Computed values

TaWMo₂Se₈ (space group Pmm2)
functional: LDA
unit-cell volume (Z = 1): 236.8 Å³
volume per atom: 19.73 Å³

InLiO (space group P4/mmm)
functional: PBE
volume of the unit cell (3 atoms): 42.10 Å³

Sc3CuNi2 (space group P4/mmm)
functional: vdW-DF
volume of the unit cell: 99.22 Å³
number of formula units Z: 1

PbGe₁₅O₃₂ (space group C2)
functional: r2SCANh
unit cell volume (96 atoms): 890.9 Å³

BaPd₃Zn₅ (space group Cmcm)
functional: r2SCAN+rVV10
unit cell volume (36 atoms): 667.8 Å³

Y2Ni3Rh (space group R-3m)
functional: r2SCAN
unit-cell volume (hexagonal axes, 18 atoms): 282.6 Å³

SnHgS₂ (space group P3̄m1)
functional: HISS+SOC
volume of the conventional unit cell: 108.7 Å³
number of atoms in the cell: 4

In₂Al₅P₅Sb₂ (space group R3m)
functional: PBEsol
unit cell volume (hexagonal axes, 42 atoms): 1017 Å³

Sn₅Ge₆Si₃ (space group R3m)
functional: GFN1-xTB (tight binding)
conventional cell volume (hexagonal axes): 1121 Å³
number of atoms in the cell: 42

rock salt mercury(II) selenide (space group Fm3̄m)
functional: PBEsol
unit cell volume: 182.2 Å³
number of atoms in the cell: 8

Ca2CrP3 (space group P-1)
functional: HSE06
unit-cell volume (12 atoms): 243.8 Å³

CoBi₂Te₄ (space group R3̄m)
functional: rev-vdW-DF2
cell volume V (hexagonal axes): 609.5 Å³
number of atoms in the cell: 21

Cd₃W₂N₆ (space group I4/mmm)
functional: PET-MAD-S 1.6 (machine-learned potential)
cell volume V (Z = 2): 288.1 Å³

CmTlPo₂ (space group R3̄m)
functional: r2SCAN+rVV10
cell volume (hexagonal axes): 447.0 Å³
number of atoms in the cell: 12

Zr₂GeSeS₄ (space group P3m1)
functional: HSE06
cell volume V: 213.7 Å³
number of atoms in the cell: 8

In4Ga3As7 (space group R3m)
functional: PET-OMAD-S (machine-learned potential)
unit cell volume (hexagonal axes, Z = 3): 1088 Å³
volume per atom: 25.90 Å³

Hf₃TiC₄ (space group P4/mmm)
functional: PBEsol
volume of the unit cell: 93.63 Å³
number of formula units Z: 1
volume per atom: 11.70 Å³

Ti₂NbVSi₄ (space group Pmmm)
functional: PET-OMAD-S (machine-learned potential)
volume of the unit cell (8 atoms): 113.4 Å³

KSnO₃ (space group P4mm)
functional: PET-MAD-S 1.6 (machine-learned potential)
cell volume: 81.83 Å³
number of formula units Z: 1

Tl₄Sc₃USe₈ (space group R3̄m)
functional: r2SCAN+rVV10
unit cell volume (hexagonal axes, 48 atoms): 1284 Å³
volume per atom: 26.76 Å³

InGaNAs (space group Pmm2)
functional: PBE+D3(BJ)
volume of the unit cell (4 atoms): 75.91 Å³

SnN (space group P6̄2m)
functional: LDA
unit cell volume: 86.16 Å³
number of atoms in the cell: 6

MnRhNiSi (space group F4̄3m)
functional: PBE
unit cell volume: 202.7 Å³
number of atoms in the cell: 16
volume per atom: 12.67 Å³

Sc₁₀As₃Te₃ (space group P6̄2m)
functional: r2SCAN
cell volume V: 336.2 Å³
number of atoms in the cell: 16
volume per atom: 21.01 Å³